First-principles data

Q: What does PET-MAD-S 1.6 (machine-learned potential) give for A15 V₃Sn?
A: The cell volume V (8 atoms) is 119.7 Å³.

Task: estimate the r2SCAN+rVV10 result for ZrSnSe4 (P2/m).
Answer: cell volume V (Z = 1) 157.3 Å³

Q: What does PET-OMat-S (machine-learned potential) give for ZnCNi₃ (Pm3̄m, #221)?
A: The cell volume (5 atoms) is 53.22 Å³.

Task: estimate the PBE result for RuPb₂TaO₆ (Fm3̄m, #225).
Answer: conventional cell volume 523.9 Å³ and number of atoms in the cell 40

Q: What does r2SCAN give for Sc₂HfIr₃Ge₃ (Amm2, #38)?
A: The unit cell volume (18 atoms) is 295.0 Å³.

Task: estimate the MEAM (force field) result for Si5C (P-6m2).
Answer: volume of the conventional unit cell 199.7 Å³, number of atoms in the cell 12 and volume per atom 16.64 Å³

Task: estimate the LDA result for CdMgSSe (Pmm2).
Answer: unit cell volume 100.0 Å³, number of atoms in the cell 4 and volume per atom 25.00 Å³

Q: What does r2SCAN give for La₃MgAl₂ (P4/mmm, #123)?
A: The cell volume V is 174.2 Å³, the number of formula units Z is 1 and the volume per atom is 29.03 Å³.

Q: What does PET-OMAD-S (machine-learned potential) give for MoVC₂ (R3̄m, #166)?
A: The unit cell volume (hexagonal axes, 12 atoms) is 113.6 Å³.

Q: What does r2SCAN+D3(BJ)-ATM give for VSi₅C₆ (P3m1, #156)?
A: The unit cell volume (Z = 1) is 125.8 Å³ and the volume per atom is 10.48 Å³.

Q: What does PBE give for B3 AlAs?
A: The conventional cell volume is 188.4 Å³ and the number of atoms in the cell is 8.

Task: estimate the r2SCAN+SOC result for InGa₅TlSb₇ (R3m, #160).
Answer: unit-cell volume (hexagonal axes, Z = 3) 1297 Å³